Calculated properties

At the r2SCAN level, YMg$_2$Al$_6$ [P6/mmm] shows a mean Bader basin volume V$_{Bader}$ of Y of 16.2 Å^3, a mean Bader basin volume V$_{Bader}$ of Mg of 6.7 Å^3 and a mean Bader basin volume V$_{Bader}$ of Al of 24.1 Å^3.

At the optB88-vdW level, ScSb$_2$S$_4$Br [C2/m] (remark: doubtful: it includes the strain energy of another functional's geometry) shows an enthalpy of formation of -1.0 eV/atom.

At the r2SCAN+rVV10 level, TlPb$_2$Cl$_6$ [P4$_2$/mnm] shows a Tl 6s partial density of states at the Fermi level per eV per Tl atom of 0.85, a Tl 6p partial density of states at the Fermi level per eV per Tl atom of 0.005, a Pb 6s partial density of states at the Fermi level per eV per Pb atom of 0.019, a Pb 6p partial density of states at the Fermi level per eV per Pb atom of 0.049 and a Cl 3p partial density of states at the Fermi level per eV per Cl atom of 0.17.

According to r2SCAN, FeCo2AuN [P4/mmm] has a N(E$_F$) with SOC of 0.54 per eV per atom.